First-principles data

| formula | symmetry | system | method | remark | result | experimental value |
|---|---|---|---|---|---|---|
| FeLi4SbO6 | C2, #5 | at 300 K | r²SCAN+U | - | lattice thermal conductivity 2.8 W/(m K); isotopically pure lattice thermal conductivity 2.8 W/(m K); lattice thermal conductivity in 100 nm grains 2.2 W/(m K); lattice thermal diffusivity 0.82 mm²/s; isochoric heat capacity 3.39 MJ/(m³ K); heat capacity weighted anharmonic linewidth percent of frequency 7.6 | - |
| Rb3Ag2FeCl9 | P-3m1 | - | r²SCAN+U+rVV10 | - | net moment 0.27 μB per atom | - |
| GaRhV6 | Pm-3, #200 | neutral Rh vacancy defect (Va(Rh)), 32-atom cell | r²SCAN+SOC | - | density of states within about 0.4 eV of the Fermi level 1.104 states/eV per atom | - |
| CuMnCr4S8 | F-43m | - | r²SCAN | - | shear modulus 34.6 GPa; Young's modulus 92.4 GPa; Poisson ratio 0.33; density 3.90 g/cm³; hydrostatic bulk modulus 92.9 GPa; universal anisotropy index 0.04 | - |
| Au5Ge2Bi2 | C2/m, #12 | - | r²SCAN | - | quadrupole coupling size (Bi) 166 MHz; highest NQR line (Bi) 25.8 MHz | - |
| Al2Ag3La | Cmcm, #63 | - | r²SCAN | - | mean Bader basin volume (La) 24.9 Å³; mean Bader basin volume (Ag) 25.3 Å³; mean Bader basin volume (Al) 11.7 Å³ | - |
| TiScSi2 | Amm2, #38 | - | r²SCAN | - | interband ε2 (3 eV) 14; interband ε2 (5 eV) 10 | - |
| CaIrIn4 | Pmma | - | r²SCAN | - | shear modulus 40 GPa; Young's modulus 101 GPa | - |
| Ba2WO3F4 | Cc | electrons | HSE06 + spin-orbit coupling | - | Seebeck coefficient at 300 K (doping 1e+18 per cm³) -707 μV/K; Seebeck coefficient at 300 K (doping 1e+19 per cm³) -508 μV/K; Seebeck coefficient at 300 K (doping 1e+20 per cm³) -310 μV/K; Seebeck coefficient at 300 K (doping 1e+21 per cm³) -107 μV/K | - |
| WRu2Sr4O12 | R-3, #148 | - | r²SCAN | - | largest atomic moment 1.31 μB; magnetisation 0.00 T; lead of parallel spins over the best other order -49 meV per magnetic atom | - |
| NpGaK2O6 | Fm-3m, #225 | - | r²SCAN | - | r2SCAN gap without the coupling 1.13 eV | - |
| PuMgAsN | R-3m | - | r²SCAN | - | cohesive energy 4.25 eV/atom; density 7.90 g/cm³; formation energy with spin-orbit coupling -1.127 eV/atom | - |
| Ga7CuSr2 | P-4m2, #115 | - | r²SCAN | - | phonon energy below which half of the resistivity at 77 K lies 6.6 meV | - |
| Pm-3m YMg(110) on Pm-3m ThTe(110) | - | - | r²SCAN+rVV10 | - | work of separation 1.88 J/m²; shortest distance across 3.26 Å; contact potential 1.05 eV | - |
| zinc blende CuCl | F-43m, #216 | - | LDA | - | energy of formation -0.54 eV per atom | formation enthalpy -137.2 kJ/mol |
| SnHfSi2O7 | C2, #5 | electrons | HSE06 + spin-orbit coupling | - | Seebeck coefficient at 600 K (doping 1e+18 per cm³) -625 μV/K; Seebeck coefficient at 600 K (doping 1e+19 per cm³) -427 μV/K; Seebeck coefficient at 600 K (doping 1e+20 per cm³) -235 μV/K; Seebeck coefficient at 600 K (doping 1e+21 per cm³) -83 μV/K | - |
| Sr6Sn2NS | Fm-3m | - | r²SCAN+rVV10 | - | reflectance (450 nm) 31 %; reflectance (550 nm) 34 %; reflectance (633 nm) 30 %; reflectance (650 nm) 29 % | - |
| SrSnGeO5 | C2/c | (110) surface, ending in O over Sr, from the bulk band edges | HSE | - | surface electron affinity 4.12 eV | - |
| ZnAl2TeSe3 | P1 | - | r²SCAN+rVV10 | - | vibrational free energy (50 K) 34 meV/atom; vibrational free energy (100 K) 30 meV/atom; vibrational free energy (200 K) 10 meV/atom; vibrational free energy (298 K) -20 meV/atom; vibrational free energy (600 K) -154 meV/atom; vibrational free energy (1000 K) -390 meV/atom | - |
| Pt2Fe | Immm, #71 | - | r²SCAN | - | net moment 1.30 μB per atom | - |
| tetragonal MgSiAs2(101) deposited on tetragonal AgInS2(101), coincidence cell 2 | - | - | HSE | this method missed its lab check | valence offset (film less substrate) -0.05 eV; conduction offset (film less substrate) 0.25 eV | - |
| Mo2DyCsO8 | P2/c, #13 | - | r²SCAN | - | strongest infrared line 766 cm-1; strongest infrared line's intensity 2367 km/mol; total infrared intensity 8362 km/mol; highest polar longitudinal frequency 966 cm-1 | - |
| Nd3SbO7 | Cmcm, #63 | - | r²SCAN | - | vibrational free energy (50 K) 59 meV/atom; vibrational free energy (100 K) 57 meV/atom; vibrational free energy (200 K) 46 meV/atom; vibrational free energy (298 K) 27 meV/atom; vibrational free energy (600 K) -68 meV/atom; vibrational free energy (1000 K) -251 meV/atom | - |
| InGaN2 | R-3m | - | r²SCAN | doubtful: the pseudopotential, basis or grid may have caused an error | lowest optical phonon at the zone centre (negative if imaginary) 136.2 cm⁻¹ | - |
| Ir3Ni in contact with SiO2 | - | - | r²SCAN | a learned potential made the glass | effective work function 4.65 eV; work function of the parted electrode 4.98 eV; unrelaxed work of separation 0.487 J/m² | - |
| Pd4PtSn10 | R-3m | - | r²SCAN | - | states at the Fermi level 0.32 per eV per atom | - |
| AlMn2Zr3 | P4/mmm, #123 | - | r²SCAN | - | resistivity times mean free path along worst axis 34.4 ×10⁻¹⁶ Ω m² | - |
| SrSeS2 | C2/c, #15 | - | r²SCAN+rVV10 | elastically unstable | elastic constant (C44) -6.5 GPa; elastic constant (C55) 9.0 GPa; elastic constant (C66) 8.6 GPa; elastic constant (C15) -15.1 GPa; elastic constant (C25) -2.5 GPa; elastic constant (C35) -10.8 GPa | - |
| TiFeLaBaO6 | I-4, #82 | - | HSE06+BSE | not the ground state; doubtful | binding energy of the lowest direct exciton 0.374 eV | - |
| BaNa2La | P4/mmm | - | GGA-PBEsol | without LO-TO splitting | top optical phonon 135 cm⁻¹ | - |
| TeO2 | Fdd2, #43 | F atom occupying an O lattice site (F(O)) | r²SCAN with HSE06 band edges | further charges may be stable | zero phonon line (hole capture at charge -1) 2.73 eV; relaxation energy (hole capture at charge -1) 0.98 eV; mean phonon energy (hole capture at charge -1) 46 meV; classical barrier to nonradiative capture (hole capture at charge -1) 0.79 eV; emission peak if radiative (hole capture at charge -1) 1.76 eV; emission width at 300 K (hole capture at charge -1) 0.59 eV | - |
| BaSi2O5 | C2/c | self-trapped electron | r²SCAN | - | trapping energy 0.08 eV; level below conduction band 2.87 eV; distortion energy 2.79 eV | - |